r2SCAN gives NaLi3V4O12 (C2) an energy above hull of 9 meV/atom, a cohesive energy of 5.45 eV/atom and a density of 2.95 g/cm³. SCAN gives Zn2WO4 (C2/c) a calculated widest gap near the Fermi level of 1.402 eV and a calculated gap between filled and empty levels of 1.402 eV. r2SCAN predicts that GaAlO3 (Pna2_1) (remark: without LO-TO splitting) has a highest zone-center phonon of 858 cm⁻¹. r2SCAN gives Cu2MnSnSe2S2 (C2) (at 300 K) a lattice thermal conductivity within one 100 nm grain (a) of 2.0 W/(m K), a lattice thermal conductivity within one 100 nm grain (b) of 2.2 W/(m K) and a lattice thermal conductivity within one 100 nm grain (c) of 2.2 W/(m K). PBEsol predicts that Zr6AgAu (Pm-3) has a density of states within about 0.2 eV of the Fermi level of 1.167 states/eV per atom. r2SCAN predicts that TaVAl2 (P4/mmm) has an interband ε2 (3 eV) of 14 and an interband ε2 (5 eV) of 9.0. r2SCAN predicts that RbTlMgF4 (I4mm) has a formation energy of -3.06 eV per atom. PBEsol predicts that MgYNO (P4/mmm) has an elastic constant C33 of 353.4 GPa, an elastic constant C44 of 119.5 GPa, a Poisson's ratio (Hill average) of 0.206, a longitudinal speed of sound in a polycrystal of 8.086 km/s, a transverse speed of sound in a polycrystal of 4.921 km/s and an elastic Debye temperature of 696.8 K. band alignment in G0W0 (on r²SCAN's bands) gives a (110)-oriented MgHgS2 surface (I-42d) a surface ionisation energy by G0W0 at the most stable face of 7.33 eV and a surface electron affinity by G0W0 of 4.61 eV. r2SCAN predicts that Ta2Cu3Ge (P63/mmc) has an interband ε2 (0.5 eV) of 61, an interband ε2 (0.75 eV) of 43, an interband ε2 (1 eV) of 33, an interband ε2 (1.25 eV) of 37, an interband ε2 (1.5 eV) of 32 and an interband ε2 (2 eV) of 18. r2SCAN predicts that La5In2Ge (Pbam) has a colour CIELAB (L*) of 79, a colour CIELAB (a*) of 0.00, a colour CIELAB (b*) of 3 and a colour CIELAB (C*) of 3. r²SCAN+rVV10 predicts that GeNbS3 (Pnma) has an absorption of a small sphere in water (400 to 700 nm) of 15 μm²/μm³ and an absorption of a small sphere in water (700 to 1350 nm) of 7.5 μm²/μm³.